First-principles data

## skutterudite IrSb₃
PBE0 results
Debye temperature: 318 K
measured: Debye temperature 303 K (skutterudite)

## AgGa3Al (space group Pmma)
r2SCAN meta-GGA results
absorption of a small sphere in water (400 to 700 nm): 6.6 μm²/μm³
absorption of a small sphere in water (700 to 1350 nm): 1.8 μm²/μm³

## Ca5SeS4 (space group C2/m), self-trapped electron
r2SCAN meta-GGA results
remark: no self-trapped carrier was found
trapping energy: 0.00 eV

## C6H12O (space group Pc)
r2SCAN+rVV10 results
nearest neighbours (H–O): 0.99 Å
nearest neighbours (C–H): 1.09 Å

## CePt₈ (space group R3̄m)
r2SCAN meta-GGA results
density: 17.15 g/cm³
energy above competing phases: 111 meV/atom
cohesive energy: 5.91 eV/atom
states at Fermi level: 1.12 per eV per atom

## Y₄N₃S (space group P6₃/mmc)
r2SCAN meta-GGA results
shear modulus: 100 GPa
Young's modulus: 244 GPa
Poisson ratio: 0.22
density: 5.50 g/cm³
hydrostatic bulk modulus: 143 GPa
universal anisotropy index: 0.00

## BaMg₃Ag (space group P6₃/mmc)
r2SCAN meta-GGA results
states at the Fermi level per eV per atom of its element (Ba 5d): 2.04
states at the Fermi level per eV per atom of its element (Ag 4d): 0.032

## Hf₂MnSi₂ (space group P4/mbm)
r2SCAN meta-GGA results
states at Fermi level with spin-orbit coupling: 0.43 per eV per atom
cohesive energy with spin-orbit coupling: 5.64 eV/atom

## Cu4Zn4Ga (space group I4/mmm)
r2SCAN meta-GGA results
resistivity times mean free path along worst axis: 8.58 ×10⁻¹⁶ Ω m²

## Hf₂Ni₃Si (space group P6₃/mmc)
r2SCAN meta-GGA results
states at Fermi level with spin-orbit coupling: 0.72 per eV per atom
cohesive energy with spin-orbit coupling: 5.72 eV/atom

## h-BN (space group P63/mmc), Ni on B's site
r2SCAN+rVV10 with HSE06 band edges results
transition level above valence band (+1/0): 1.03 eV
transition level below conduction band (+1/0): 4.49 eV
transition level above valence band (0/-1): 2.71 eV
transition level below conduction band (0/-1): 2.81 eV
transition level above valence band (-1/-2): 5.22 eV
transition level below conduction band (-1/-2): 0.30 eV

## film of cubic CaF₂ (110) on rhombohedral NaLuS₂ (101̄4), lattice match 2
r2SCAN+rVV10 with HSE06 band edges results
valence offset (film less substrate): -4.50 eV
conduction offset (film less substrate): 1.74 eV